Calculated properties

compound; symmetry; theory; result
Er2CBi; P6_3/mmc; r²SCAN; unit cell volume (Z = 2) 174.9 Å³
hexagonal LaBr3; P63/m; r2SCAN0; "unit cell volume (Z = 2) 253.4 Å³; volume per atom 31.67 Å³"